crystal & space group & case & functional & remark & result \\
\hline
Cd3Be2SSe4 & Imm2, No. 44 & - & vdW-DF2 & - & hole mass (harmonic mean over directions) 0.844 m_e \\
Pd3PtAg2S6 & P-3m1 & - & r²SCAN+SOC & doubtful & hole mass (harmonic mean over directions) 0.908 m_e \\
ordered ZnGe0.5Si0.5N2 & I-4, No. 82 & - & DFT-LDA & doubtful & hole mass (harmonic mean over directions) 0.736 m_e \\
CdLi4N2 & C2/m, No. 12 & -2.4% (0001) biaxial strain & r2SCAN meta-GGA & - & hole mass (harmonic mean over directions) 1.204 m_e; median energy of the optical transitions 3.838 eV; energy relative to the unstrained cell 7.704 meV/atom; mean in-plane stress, positive in tension -4.271 GPa \\
NiPt2Zr3Si3 & Imm2, No. 44 & - & r2SCAN meta-GGA & doubtful & hole mass (harmonic mean over directions) 0.785 m_e \\
BeRbCl3 & Cmc21, No. 36 & - & TASK & - & hole mass (harmonic mean over directions) 2.221 m_e \\
Zn3CrO6 & R3 & - & mBJ & doubtful & hole mass (harmonic mean over directions) 1.192 m_e \\
Cd2GeTe4 & I-42m & - & TASK & doubtful & hole mass (harmonic mean over directions) 0.403 m_e \\
In2MgCl4 & C2/m, No. 12 & - & GGA-PBEsol & - & hole mass (harmonic mean over directions) 1.179 m_e; shear modulus (Hill average) 7.63 GPa; Young's modulus (Hill average) 18.95 GPa; highest zone-centre vibration of the computed cell 286.2 cm⁻¹; Poisson's ratio (Hill average) 0.242; longitudinal speed of sound in a polycrystal 2.488 km/s \\
ZrSc2MgO6 & R3, No. 146 & - & HSE06 hybrid DFT & doubtful & hole mass (harmonic mean over directions) 6.385 m_e \\
PbCd6Te7 & R3m, No. 160 & - & r2SCAN meta-GGA & - & hole mass (harmonic mean over directions) 0.367 m_e \\
InGaAl8As4P6 & Pm & +1.5% biaxial strain in the (001) plane, other dimensions held & WC & - & hole mass (harmonic mean over directions) 0.283 m_e \\
AlHgCdCuSe4 & I-4, No. 82 & - & HSE06 hybrid DFT & - & hole mass (harmonic mean over directions) 0.318 m_e; energy of mixing from CuHg2AlSe4 and CuCd2AlSe4 in the I-4 structure 0.052 meV/atom \\
ordered SnTe0.25Se0.25S1.5 & R3m, No. 160 & - & r²SCAN+SOC & - & hole mass (harmonic mean over directions) 0.674 m_e; energy of mixing from Sn2SeS3 and Sn2TeS3 in the R-3m structure 4.265 meV/atom \\
Cr2AgScO8 & I-4m2, No. 119 & 4 GPa & GGA-PBEsol & - & hole mass (harmonic mean over directions) 1.864 m_e \\
AlSrNaH6 & F-43m, No. 216 & - & GGA-PBEsol & - & hole mass (harmonic mean over directions) 0.553 m_e; shear modulus (Hill average) 26.35 GPa; Young's modulus (Hill average) 63.86 GPa; elastic constant C11 70.72 GPa; elastic constant C12 20.00 GPa \\